Simulation summary

Tm5Rh4Ge10 in P4/mbm by r²SCAN => blueshift of the highest-frequency Raman-active mode under 1% linear compression 18.3 1/cm